Within HSE06+D3, C15 ZrMo2 is found to have an effective isotropic shear modulus μ of 74.2 GPa, a polycrystalline Young's modulus E of 201 GPa, a polycrystalline Poisson's ratio ν of 0.351, a c11 of 309 GPa, a c12 of 182 GPa and a c13 of 182 GPa. In experiments on it, the shear modulus is 66.1 GPa (C15 Laves, polycrystal, corrected for porosity, sample contains 5% Mo, pulse-echo ultrasound). hexagonal HoMnO3 (P6_3cm, hexagonal) was studied in optB86b-vdW, where its effective isotropic shear modulus μ equals 73.1 GPa, its polycrystalline Young's modulus E equals 191 GPa, its polycrystalline Poisson's ratio ν equals 0.307, its c11 equals 222 GPa, its c12 equals 112 GPa and its c13 equals 130 GPa. kagome-staircase Ni3V2O8 was studied in PBE+U, where its effective isotropic shear modulus μ equals 60.7 GPa, its polycrystalline Young's modulus E equals 156 GPa, its polycrystalline Poisson's ratio ν equals 0.287, its c11 equals 193 GPa, its c12 equals 77.8 GPa and its c13 equals 80.1 GPa. Be3Mn4Si3O12S (P-43n) was studied in r²SCAN+D4, where its effective isotropic shear modulus μ equals 46.0 GPa, its polycrystalline Young's modulus E equals 123 GPa, its polycrystalline Poisson's ratio ν equals 0.335, its c11 equals 172 GPa, its c12 equals 101 GPa and its c13 equals 101 GPa.